When Rh2InSi (Cmcm) is calculated with DFT (r2SCAN), the interband contribution to ε2 at 3 eV is 8.9 and the interband contribution to ε2 at 5 eV is 8.6. We ran DFT (r2SCAN) on Sc4CSb2N (P-3m1) and found that its interband contribution to ε2 at 0.5 eV is 48, its interband contribution to ε2 at 0.75 eV is 50, its interband contribution to ε2 at 1 eV is 25, its interband contribution to ε2 at 1.25 eV is 25, its interband contribution to ε2 at 1.5 eV is 16 and its interband contribution to ε2 at 2 eV is 10. We ran DFT (r2SCAN) on Y2ScAuO (P4/mmm) and found that its interband contribution to ε2 at 0.5 eV is 29, its interband contribution to ε2 at 0.75 eV is 24, its interband contribution to ε2 at 1 eV is 21, its interband contribution to ε2 at 1.25 eV is 21, its interband contribution to ε2 at 1.5 eV is 19 and its interband contribution to ε2 at 2 eV is 17. We ran DFT (r2SCAN) on Sc2ZnSb (Amm2) and found that its interband contribution to ε2 at 0.5 eV is 57, its interband contribution to ε2 at 0.75 eV is 27, its interband contribution to ε2 at 1 eV is 14, its interband contribution to ε2 at 1.25 eV is 11, its interband contribution to ε2 at 1.5 eV is 11 and its interband contribution to ε2 at 2 eV is 12. We ran DFT (r2SCAN) on Sc4InSiC2 (P-6m2) and found that its interband contribution to ε2 at 3 eV is 8.9 and its interband contribution to ε2 at 5 eV is 7.3. When ScAgAl2 (P4/mmm) is calculated with DFT (r2SCAN), the interband contribution to ε2 at 3 eV is 10 and the interband contribution to ε2 at 5 eV is 11. We ran DFT (r2SCAN) on La2RhPt4Ga3 (P-4m2) and found that its interband contribution to ε2 at 3 eV is 10 and its interband contribution to ε2 at 5 eV is 8.9. When Mn2Ni3As (R-3m) is calculated with DFT (r2SCAN), the interband contribution to ε2 at 0.5 eV is 48, the interband contribution to ε2 at 0.75 eV is 30, the interband contribution to ε2 at 1 eV is 25, the interband contribution to ε2 at 1.25 eV is 31, the interband contribution to ε2 at 1.5 eV is 28 and the interband contribution to ε2 at 2 eV is 20. When HoAuIn (P-62m) is calculated with DFT (r2SCAN), the interband contribution to ε2 at 3 eV is 17 and the interband contribution to ε2 at 5 eV is 5.6. We ran DFT (r2SCAN) on La5ZnAl4 (P4/mmm) and found that its interband contribution to ε2 at 3 eV is 10 and its interband contribution to ε2 at 5 eV is 4.5. When La2Rh2In3 (C2/m) is calculated with DFT (r2SCAN), the interband contribution to ε2 at 3 eV is 14 and the interband contribution to ε2 at 5 eV is 7.5. When Mg2IrPt (P4/mmm) is calculated with DFT (r2SCAN), the interband contribution to ε2 at 0.5 eV is 73, the interband contribution to ε2 at 0.75 eV is 54, the interband contribution to ε2 at 1 eV is 35, the interband contribution to ε2 at 1.25 eV is 22, the interband contribution to ε2 at 1.5 eV is 21 and the interband contribution to ε2 at 2 eV is 15.